Simulation summary

Bi2Se2S (Pnma) was studied in r2SCAN's bands fitted to HSE06's (with spin-orbit coupling), where its band-gap energy of the bands employed, from HSE06 with spin-orbit coupling (SOC) equals 0.90 eV.
Within r2SCAN's bands fitted to HSE06's (with spin-orbit coupling), rubidium chromate (Pnma) is found to have a band-gap energy of the bands employed, from HSE06 with spin-orbit coupling (SOC) of 4.60 eV.